Calculated properties

La3Nb8O24 (C2/m) was studied in G0W0 from r2SCAN, where its narrowing of the bands at the Fermi level by G0W0 from r2SCAN equals -9 %, its occupied bandwidth by G0W0 from r2SCAN equals 0.49 eV and its quasiparticle weight Z at the Fermi level by G0W0 from r2SCAN equals 0.591.